Computed values

compound, symmetry, system, measured, method, result
Pb₃K₂Br₈, C2/m, -, -, r2SCAN shifted to the HSE06 gap+SOC, refractive index at 589 nm (at 9° from a) 2.06; refractive index at 589 nm (nearly perpendicular to the ab plane) 2.07; refractive index at 589 nm (along b) 2.09
Mg₂GeO₄, I4̄2m, -, "Mg2GeO4 (spinel, Fd-3m): optical gap = 5.1 eV (film, spectroscopic ellipsometry)", GW (G₀W₀@HSE06), computed band gap 6.81 eV
MgSbO₃, R3̄, -, -, LDA, hole mass (harmonic mean over directions) 1.909 m_e
NiCsBr₃, P6₃/mmc, at 300 kelvin, -, r2SCAN+U+rVV10, cubic forces at classical thermal displacements percent of harmonic 25; four phonon percent of heat carrying phonons scattering 19; tunnelling percent of conductivity 9